Calculated properties

In₆SbO₁₂ (R3̄) | hybrid DFT (HSE06) | calculated band gap in one spin channel: 3.15 eV
triiron aluminide (P4/mmm) | DFT (r2SCAN) | magnetic moment: 1.86 Bohr magnetons per atom [measured: Fe3Al (Fm-3m): saturation moment per atom 1.3 μB]